First-principles data

Task: estimate the r²SCAN+rVV10 result for Au$_2$AcBr$_8$ (I422, #97).
Answer: hull distance 65 meV/atom, cohesive energy per atom 3.03 eV/atom, electronic DOS g(E$_F$) 0.39 per eV per atom, bare linear specific-heat coefficient γ$_b$ 10.1 mJ/(mol K²), crystal density 6.05 g/cm3 and E$_{form}$ (SOC) -0.905 eV/atom

Task: estimate the DFT-r2SCAN result for Rh$_9$Nb$_2$Sc (P4/mmm, #123).
Answer: hull distance 5 meV/atom, cohesive energy per atom 6.09 eV/atom, electronic DOS g(E$_F$) 0.62 per eV per atom, bare linear specific-heat coefficient γ$_b$ 17.4 mJ/(mol K²) and crystal density 10.98 g/cm3

Q: What does DFT-r2SCAN give for PtPdTa (Ama2, #40)?
A: The hull distance is 0.0 meV/atom, the cohesive energy per atom is 6.58 eV/atom, the electronic DOS g(E$_F$) is 0.38 per eV per atom, the bare linear specific-heat coefficient γ$_b$ is 2.67 mJ/(mol K²), the crystal density is 16.73 g/cm3 and the E$_{form}$ (SOC) is -0.657 eV/atom.

Task: estimate the DFT-r2SCAN result for IrSrSiN (P4/nmm, #129).
Answer: hull distance 0.0 meV/atom, cohesive energy per atom 5.76 eV/atom, electronic DOS g(E$_F$) 0.10 per eV per atom, bare linear specific-heat coefficient γ$_b$ 0.92 mJ/(mol K²), crystal density 7.89 g/cm3 and E$_{form}$ (SOC) -1.154 eV/atom

Task: estimate the DFT-r2SCAN result for Ag$_2$RuLa$_4$ (C2/m, #12).
Answer: hull distance 60 meV/atom, cohesive energy per atom 4.21 eV/atom, electronic DOS g(E$_F$) 0.85 per eV per atom, bare linear specific-heat coefficient γ$_b$ 14.07 mJ/(mol K²) and crystal density 6.91 g/cm3

Q: What does DFT-r2SCAN give for CoMn$_2$V$_8$ (C2/m, #12)?
A: The hull distance is 43 meV/atom, the cohesive energy per atom is 4.51 eV/atom, the electronic DOS g(E$_F$) is 0.67 per eV per atom, the bare linear specific-heat coefficient γ$_b$ is 17.4 mJ/(mol K²) and the crystal density is 7.06 g/cm3.

Task: estimate the DFT-r2SCAN result for ZnNb$_3$Ta$_6$ (P2$_1$/m, #11).
Answer: hull distance 51 meV/atom, cohesive energy per atom 6.84 eV/atom, electronic DOS g(E$_F$) 0.98 per eV per atom, bare linear specific-heat coefficient γ$_b$ 23.1 mJ/(mol K²), crystal density 13.46 g/cm3 and E$_{form}$ (SOC) 0.006 eV/atom

Q: What does DFT-r2SCAN give for AuNi$_3$Sr$_2$Sb$_4$ (P-4m2, #115)?
A: The hull distance is 72 meV/atom, the cohesive energy per atom is 3.69 eV/atom, the electronic DOS g(E$_F$) is 0.44 per eV per atom, the bare linear specific-heat coefficient γ$_b$ is 10.3 mJ/(mol K²), the crystal density is 7.91 g/cm3 and the E$_{form}$ (SOC) is -0.572 eV/atom.

Q: What does DFT-r2SCAN give for HfMnNi6 (P4/mmm)?
A: The hull distance is 42 meV/atom, the cohesive energy per atom is 5.00 eV/atom, the electronic DOS g(E$_F$) is 0.53 per eV per atom, the bare linear specific-heat coefficient γ$_b$ is 10.08 mJ/(mol K²), the crystal density is 10.17 g/cm3 and the E$_{form}$ (SOC) is -0.313 eV/atom.

Q: What does r²SCAN+U give for FeCaSrO$_4$ (I4mm, #107)?
A: The hull distance is 26 meV/atom, the electronic DOS g(E$_F$) is 0.09 per eV per atom, the bare linear specific-heat coefficient γ$_b$ is 1.40 mJ/(mol K²) and the crystal density is 4.68 g/cm3.

Q: What does DFT-r2SCAN give for SnCo$_5$Mg$_2$B$_2$ (P4/mbm, #127)?
A: The hull distance is 80 meV/atom, the cohesive energy per atom is 4.38 eV/atom, the electronic DOS g(E$_F$) is 0.28 per eV per atom, the bare linear specific-heat coefficient γ$_b$ is 6.7 mJ/(mol K²), the crystal density is 7.04 g/cm3 and the E$_{form}$ (SOC) is -0.113 eV/atom.

Q: What does DFT-r2SCAN give for YIrGe (Pnma)?
A: The hull distance is 0.0 meV/atom, the cohesive energy per atom is 6.06 eV/atom, the electronic DOS g(E$_F$) is 0.32 per eV per atom, the bare linear specific-heat coefficient γ$_b$ is 2.28 mJ/(mol K²), the crystal density is 10.49 g/cm3 and the E$_{form}$ (SOC) is -1.009 eV/atom.

Task: estimate the DFT-r2SCAN result for Cd$_7$Th$_6$ (Pbam, #55).
Answer: hull distance 3 meV/atom, cohesive energy per atom 3.49 eV/atom, electronic DOS g(E$_F$) 0.71 per eV per atom, bare linear specific-heat coefficient γ$_b$ 21.7 mJ/(mol K²), crystal density 10.48 g/cm3 and E$_{form}$ (SOC) -0.169 eV/atom

Task: estimate the DFT-r2SCAN result for Ir$_5$Y$_2$GeB$_2$ (P4/mbm, #127).
Answer: hull distance 78 meV/atom, cohesive energy per atom 6.75 eV/atom, electronic DOS g(E$_F$) 0.24 per eV per atom, bare linear specific-heat coefficient γ$_b$ 5.6 mJ/(mol K²), crystal density 14.24 g/cm3 and E$_{form}$ (SOC) -0.715 eV/atom

Q: What does DFT-r2SCAN give for CuFeNb$_6$ (I4/mmm, #139)?
A: The hull distance is 96 meV/atom, the cohesive energy per atom is 5.81 eV/atom, the electronic DOS g(E$_F$) is 0.96 per eV per atom, the bare linear specific-heat coefficient γ$_b$ is 18.16 mJ/(mol K²) and the crystal density is 8.50 g/cm3.

Task: estimate the DFT-r2SCAN result for RuSrGe$_3$ (I4mm, #107).
Answer: hull distance 63 meV/atom, cohesive energy per atom 4.37 eV/atom, electronic DOS g(E$_F$) 0.53 per eV per atom, bare linear specific-heat coefficient γ$_b$ 6.30 mJ/(mol K²) and crystal density 6.66 g/cm3